Calculated properties

formula	symmetry	case	functional	remark	result	measured
C40 HfSn2	-	-	r2SCAN meta-GGA	-	hyperbolic bandwidth 0.00 eV; mean imaginary dielectric constant ε₂ due to interband transitions at wavelengths of 800 to 2500 nm 30	-
Ca2InGa2 intermetallic	Cmmm	-	r2SCAN meta-GGA	metallic, and in good metals electrons carry most of the heat	B/G ratio 1.50; vl 4.15 km/s; sound velocity vT (shear mode) 2.47 km/s; average elastic wave velocity vm 2.73 km/s; T_Debye 280 K; minimum lattice thermal conductivity κ_min 0.60 W/m-K	-
SrZnNpO5	C2/c	-	r²SCAN+U	-	atomic volume 15.3 Å³/atom	-
SiO2	I-42d	-	r2SCAN meta-GGA	-	average electron effective mass 0.56 m_0	SiO2 (amorphous): electron mass = 0.5 m_e (film, tunnelling effective mass, thermally grown thin oxide, Fowler-Nordheim tunnelling)
K2HgGeBr6	R3	-	HSE06 hybrid DFT	-	calculated smallest valence-to-conduction band separation at the same k-point 2.11 eV; calculated SOC-corrected band gap 1.29 eV; calculated Eg^dir (with SOC) 2.08 eV	-
Fe2RuIr6 intermetallic	P-1	-	r2SCAN meta-GGA	-	magnitude of ms(Fe) with SOC 3.06 μB	-
Y3Ir2Ga2 intermetallic	Pbcm	-	r2SCAN meta-GGA	-	number of 4p electrons per gallium atom in filled states 2.4; Ga 4p-band center vs. EF (occupied states) -2.57 eV	-
Mg4Pd3Cu intermetallic	Fmmm	-	r2SCAN meta-GGA	-	atomic volume 15.6 Å³/atom	-
chromium gallium hafnium selenide (Cr3GaHfSe8)	R3m	parallel spins	MGGAC	-	net magnetization 0.69 μB per atom	-
chromium boride (CrB2)	R-3m	-	HSE06 hybrid DFT	-	lowest zone-center optical phonon frequency (negative if imaginary) 288.2 cm^-1	-
Ge2SiAs3	C2/m	-	r²SCAN+rVV10	-	elastic stiffness C11 39.8 GPa; elastic stiffness C12 28.1 GPa; elastic stiffness C13 17.7 GPa; elastic stiffness C22 142 GPa; elastic stiffness C23 12.6 GPa; elastic stiffness C33 101 GPa	-
Hf2S(10-10) deposited on TlBr(110)	-	-	r²SCAN+rVV10	this method failed a lab check: work of separation	ideal work of separation 0.976 J m-2	-